We ran SevenNet-l3i5 (machine-learned potential) on orthorhombic CdPb2S3 [No. 71] and found that its cell volume V (12 atoms) is 299.3 Å³ and its volume per atom is 24.94 Å³.
We ran r²SCAN on tetragonal CuWAl6 [No. 123] and found that its unit-cell volume (Z = 1) is 118.7 Å³.
We ran r²SCAN on hexagonal Ti2ZrRuN4 [No. 187] and found that its volume of the conventional unit cell (8 atoms) is 83.94 Å³.
We ran GGA-PBEsol on tetragonal CaTi2SnO6 [No. 123] and found that its unit cell volume is 116.3 Å³ and its number of formula units Z is 1.
We ran GGA-PBEsol on Nb3W6Ta2Mo [Immm] and found that its cell volume V (24 atoms) is 390.9 Å³.
When orthorhombic Ba3VAs3O [No. 62] is calculated with r2SCAN+rVV10, the unit cell volume (32 atoms) is 961.3 Å³ and the volume per atom is 30.04 Å³.
When schreibersite (triiron phosphide) is calculated with GGA-PBEsol, the unit cell volume is 341.4 Å³ and the number of formula units Z is 8.
When B2 MnZn [Pm-3m] is calculated with RPBE, the volume of the conventional unit cell (2 atoms) is 28.74 Å³.
We ran MACE-MPA-0 (machine-learned potential) on orthorhombic TiZr2NbSi4 [No. 25] and found that its unit-cell volume is 133.5 Å³ and its number of atoms in the cell is 8.
We ran Hartree-Fock on chalcopyrite CuAlS2 [I-42d] and found that its cell volume V (Z = 4) is 339.0 Å³.
When PtZnSn [F-43m] is calculated with r2SCAN+rVV10, the unit cell volume (Z = 4) is 231.4 Å³ and the volume per atom is 19.28 Å³.
We ran r2SCAN+rVV10 on monoclinic Hg2SnS [No. 11] and found that its volume of the unit cell is 203.8 Å³ and its number of atoms in the cell is 8.
We ran r²SCAN on monoclinic TaAgPt3 [No. 8] and found that its unit cell volume is 158.8 Å³ and its number of formula units Z is 2.
When orthorhombic zirconium diselenide (ZrSe2) [No. 29] is calculated with GGA-PBEsol, the conventional cell volume (Z = 4) is 269.8 Å³.
We ran vdW-DF3-opt2 on orthorhombic Ti5Ru6Al [No. 71] and found that its cell volume V is 339.9 Å³ and its number of atoms in the cell is 24.
When monoclinic Cu2CdGeSTe3 [No. 8] is calculated with HSE, the unit-cell volume is 423.4 Å³, the number of formula units Z is 2 and the volume per atom is 26.46 Å³.
When trigonal Ti2Mo2CN3 [No. 156] is calculated with GGA-PBEsol, the cell volume is 78.55 Å³, the number of atoms in the cell is 8 and the volume per atom is 9.818 Å³.
When monoclinic BiAs7S12 [No. 6] is calculated with r2SCAN+D3(BJ), the unit cell volume is 447.7 Å³ and the number of formula units Z is 1.
We ran r²SCAN on monoclinic Ca2PtRhO6 [No. 12] and found that its unit cell volume (20 atoms) is 225.0 Å³ and its volume per atom is 11.25 Å³.
We ran HSE on cubic LiSr2Bi [No. 225] and found that its conventional cell volume (16 atoms) is 550.4 Å³.
We ran HSE on monoclinic Li3TaS4 [No. 13] and found that its volume of the conventional unit cell (16 atoms) is 272.0 Å³ and its volume per atom is 17.00 Å³.
We ran vdW-DF-cx on rhombohedral Sn4Sb2Se [No. 166] and found that its unit cell volume (hexagonal axes, Z = 3) is 595.6 Å³ and its volume per atom is 28.36 Å³.
We ran GGA-PBEsol on Y2IrNi3 [R-3m] and found that its cell volume (hexagonal axes) is 277.6 Å³ and its number of formula units Z is 3.
When hexagonal MnFe [No. 187] is calculated with r²SCAN, the conventional cell volume (Z = 1) is 20.24 Å³.
When tetragonal Sr2ZrRuO6 [No. 123] is calculated with MACE-MPA-0 (machine-learned potential), the unit cell volume is 137.8 Å³ and the number of formula units Z is 1.
When orthorhombic BaAu2SnSe4 [No. 50] is calculated with r²SCAN, the volume of the unit cell (Z = 2) is 486.7 Å³.
We ran r²SCAN on trigonal MgZn2O3 [No. 164] and found that its conventional cell volume (Z = 2) is 115.3 Å³.
When cubic Fe12Co3Ni [No. 221] is calculated with SOGGA, the unit-cell volume (16 atoms) is 175.0 Å³.
We ran MEAM (force field) on tetragonal Pt4Ni [No. 87] and found that its cell volume V (Z = 2) is 143.1 Å³.
When orthorhombic zinc metasilicate (ZnSiO3) [No. 63] is calculated with SevenNet-l3i5 (machine-learned potential), the unit cell volume (20 atoms) is 174.4 Å³.
We ran HSE on trigonal LiSrRhF6 [No. 149] and found that its cell volume is 126.1 Å³, its number of atoms in the cell is 9 and its volume per atom is 14.01 Å³.
When vacancy-ordered double perovskite cesium hexachlorotitanate is calculated with GGA-PBE, the unit cell volume is 1203 Å³ and the number of atoms in the cell is 36.